First-principles data

[r2SCAN] CsKNbF6 (space group P-31c): local magnetic moment on Nb = 0.49 μB
[r2SCAN] monoclinic CaGeHfO5 (space group C2/c): mean atomic volume = 13.3 A^3/atom
[r2SCAN+U] Fe10OF19 (space group Amm2): electron effective mass = 8.40 m_0
[r2SCAN] CdTe (space group F-43m), As migration by the vacancy mechanism, zinc-blende, on Te's site, paired with a vacancy of Te, charge +1: three-dimensional migration energy = 1.58 eV, highest transition state energy for dopant hopping = 1.58 eV
[r2SCAN] rhombohedral K3Mn2O8 (space group R-3m): local magnetic moment on Mn = 0.42 μB
[r2SCAN+rVV10] rhombohedral Cs2LiYBr6 (cesium lithium yttrium bromide) (space group R-3m): nearest-neighbour Li–Br distance = 2.69 Å, nearest-neighbour Y–Br distance = 2.76 Å, nearest-neighbour Cs–Br distance = 3.86 Å
[HSE06+D3] monoclinic C2H4N2Te2 (space group P2_1/c): crystallographic density D_x = 3.130 g/cm³, average nearest-neighbor distance = 1.248 Å, a-axis length = 4.449 Å, b lattice parameter = 8.988 Å, cell parameter along the c axis = 8.733 Å, β (conventional cell) = 108.9 degrees
[r2SCAN with HSE06 band edges] β-Ga2Se3 (space group Cc), Se on Ga's site, site 4a at 0.03 0.25 0.5: PL FWHM (300 K, electron capture, initial charge 0) = 0.36 eV
[r2SCAN] tetragonal LaScY14 (space group P4/mmm): local magnetic moment on La = -0.04 μB, local magnetic moment on Sc = 0.72 μB
[HSE06] orthorhombic Ca2Pb4Se3Te3 (space group Pmmm), 1/1 superlattice: crystallographic density D_x = 6.730 g/cm³, average nearest-neighbor distance = 3.133 Å, a-axis length = 4.451 Å, b lattice parameter = 6.324 Å, cell parameter along the c axis = 13.40 Å, average distance between Te and its 6 nearest neighbours = 3.156 Å
[r2SCAN+rVV10] monoclinic Co2MnNb4Se12 (space group C2/m): average QTAIM atomic volume of Co = 11.2 Å^3, average QTAIM atomic volume of Mn = 13.4 Å^3, average QTAIM atomic volume of Nb = 13.1 Å^3, average QTAIM atomic volume of Se = 26.3 Å^3
[r2SCAN+rVV10] monoclinic I3PZn3 (space group Pm): DOS effective mass m_d* of the conduction band = 0.20 m_0, CB effective density of states at room temperature = 2.3e+18 cm^-3, ΔE to next CB = 0.41 eV, effective mass of a hole (m*_h) = 1.0 m_0, hole density-of-states effective mass = 1.5 m_0, effective density of states in the valence band at room temperature = 4.8e+19 cm^-3